HSE gives ScZr3C (Pm-3m) a cell volume V of 99.19 Å³ and a number of atoms in the cell of 5. GGA-PBEsol predicts that Al<sub>2</sub>InGaO<sub>6</sub> (R3, no. 146) has a cell volume V (hexagonal axes) of 294.7 Å³ and a number of formula units Z of 3. PET-OMat-S (machine-learned potential) predicts that RhCuGa<sub>2</sub> (I-4m2, no. 119) has a cell volume V of 111.6 Å³, a number of formula units Z of 2 and a volume per atom of 13.95 Å³. r²SCAN gives Na<sub>2</sub>Ra<sub>4</sub>W<sub>2</sub>O<sub>11</sub> (Amm2, no. 38) a cell volume V (Z = 2) of 624.3 Å³. HSE gives Zr<sub>4</sub>InAl (P-6m2, no. 187) a cell volume V (6 atoms) of 128.4 Å³. GGA-PBEsol gives Zr<sub>2</sub>Ti<sub>3</sub>O<sub>5</sub> (C2/m, no. 12) a cell volume V of 231.5 Å³ and a number of formula units Z of 2. GGA-PBEsol gives TeMoO<sub>6</sub> (P4/mmm, no. 123) a cell volume V (8 atoms) of 108.7 Å³ and a volume per atom of 13.59 Å³. r²SCAN predicts that Y<sub>3</sub>GaAl<sub>3</sub>P<sub>7</sub> (R3m, no. 160) has a cell volume V (hexagonal axes) of 1033 Å³, a number of formula units Z of 3 and a volume per atom of 24.58 Å³. HSE predicts that GaVO<sub>4</sub> (I-4, no. 82) has a cell volume V of 245.3 Å³ and a number of formula units Z of 2. r²SCAN+rVV10 predicts that TiNb<sub>2</sub>CN<sub>2</sub> (P3m1, no. 156) has a cell volume V (Z = 1) of 64.29 Å³ and a volume per atom of 10.71 Å³. GGA-PBEsol predicts that SrPbHf<sub>2</sub>O<sub>6</sub> (Cm, no. 8) has a cell volume V of 298.0 Å³ and a number of formula units Z of 2. optB86b-vdW predicts that CrPt (P4/mmm, no. 123) has a cell volume V of 26.84 Å³ and a number of formula units Z of 1. GGA-PBEsol predicts that Y<sub>2</sub>Cu<sub>2</sub>Te (P-6m2, no. 187) has a cell volume V of 111.9 Å³ and a number of formula units Z of 1. r²SCAN gives Ga<sub>2</sub>AlN<sub>3</sub> (P3m1, no. 156) a cell volume V (Z = 1) of 66.56 Å³. r²SCAN predicts that Ti3Ni12Sb (P4/mmm) has a cell volume V of 187.0 Å³, a number of atoms in the cell of 16 and a volume per atom of 11.69 Å³. MACE-MPA-0 (machine-learned potential) predicts that InGa<sub>2</sub>BNP<sub>3</sub> (P1, no. 1) has a cell volume V of 135.4 Å³, a number of formula units Z of 1 and a volume per atom of 16.92 Å³. r²SCAN gives NaAlSe2 (R-3m) a cell volume V (hexagonal axes) of 250.7 Å³ and a number of formula units Z of 3. r²SCAN gives Ti<sub>3</sub>Ta<sub>2</sub>C<sub>4</sub> (C2/m, no. 12) a cell volume V of 208.1 Å³, a number of formula units Z of 2 and a volume per atom of 11.56 Å³. r²SCAN gives SrRhPdSn<sub>2</sub> (P4/nmm, no. 129) a cell volume V (Z = 2) of 226.2 Å³. GGA-PBEsol predicts that Pb<sub>5</sub>CdSe<sub>3</sub>Te<sub>3</sub> (P3m1, no. 156) has a cell volume V of 353.9 Å³ and a number of formula units Z of 1. EAM (force field) predicts that MgAg<sub>5</sub> (P-62m, no. 189) has a cell volume V (6 atoms) of 107.4 Å³ and a volume per atom of 17.90 Å³. HSE gives IrNi<sub>5</sub> (P-62m, no. 189) (remark: doubtful) a cell volume V of 72.02 Å³ and a number of formula units Z of 1. GGA-PBEsol predicts that Nb<sub>5</sub>VCoRh (Pmm2, no. 25) has a cell volume V of 125.4 Å³ and a number of atoms in the cell of 8. GGA-PBEsol gives Bi2Si2O7 (C2/m) a cell volume V (22 atoms) of 305.8 Å³ and a volume per atom of 13.90 Å³. PET-OMat-S (machine-learned potential) predicts that Ti2RhSi2 (P4/mbm) has a cell volume V of 147.0 Å³, a number of formula units Z of 2 and a volume per atom of 14.70 Å³. BEEF-vdW gives KY(TeO<sub>3</sub>)<sub>2</sub> (Pnma, no. 62) a cell volume V of 756.4 Å³ and a number of atoms in the cell of 40. GGA-PBE predicts that AuCu (Pmmn, no. 59) has a cell volume V of 60.55 Å³ and a number of formula units Z of 2. PET-OMAD-S (machine-learned potential) predicts that InGaAsBi (Pmm2, no. 25) has a cell volume V of 119.2 Å³, a number of atoms in the cell of 4 and a volume per atom of 29.79 Å³. r²SCAN gives Rb<sub>2</sub>CaSiO<sub>4</sub> (I-4, no. 82) a cell volume V of 284.8 Å³ and a number of formula units Z of 2. PBEsol+SOC predicts that MgPtCuPb (F-43m, no. 216) has a cell volume V of 277.1 Å³ and a number of atoms in the cell of 16. r²SCAN gives Pd<sub>3</sub>Ag<sub>2</sub>AuO<sub>6</sub> (P2/m, no. 10) a cell volume V of 164.5 Å³ and a number of formula units Z of 1. r²SCAN+rVV10 predicts that AgI<sub>2</sub> (R-3m, no. 166) has a cell volume V (hexagonal axes, Z = 6) of 715.0 Å³.